We ran HSE06 + spin-orbit coupling on the junction between GaP and Al0.8125Ga0.1875As, (001) orientation, at the in-plane lattice constant of Al0.9375Ga0.0625P and found that its electron barrier from the first layer into the second is -0.318 eV, its hole barrier from the first layer into the second is -0.172 eV, its computed first layer's gap is 2.152 eV and its computed second layer's gap is 1.661 eV.
We ran HSE06 + spin-orbit coupling on the junction between InAs and InAs0.375P0.625, (001) orientation, at the in-plane lattice constant of InAs0.625P0.375 and found that its electron barrier from the first layer into the second is 0.291 eV, its hole barrier from the first layer into the second is 0.260 eV, its computed first layer's gap is 0.312 eV and its computed second layer's gap is 0.864 eV.
We ran HSE06 + spin-orbit coupling on the junction between AlSb and CdS0.625Te0.375, (110) orientation, at the in-plane lattice constant of GaSb (remark: this method failed a lab check: barrier for electrons) and found that its electron barrier from the first layer into the second is -1.109 eV.
When the junction between Si and Si0.3125Ge0.6875, (001) orientation, at the in-plane lattice constant of Si is calculated with HSE06 + spin-orbit coupling, the electron barrier from the first layer into the second is 0.244 eV, the hole barrier from the first layer into the second is -0.716 eV, the computed first layer's gap is 1.123 eV and the computed second layer's gap is 0.651 eV.